Crystal & Space group & Functional & Remark & Result \\
\hline
SrBaZrVO$_6$ & F-43m & DFT (PBEsol) & another spin order may be lower & total magnetic moment per formula unit 1.00 μB \\
Mn2Zn4As2Te3 & I-4m2 & r2SCAN meta-GGA & - & total spin moment 0.00 μB per formula unit \\
CsLi$_3$Te$_2$ & P-3m1 & r2SCAN meta-GGA & - & net magnetic moment 0.00 μB/formula unit \\
Li2AuBi & F-43m & r2SCAN meta-GGA & - & net magnetic moment 0.00 μB/formula unit \\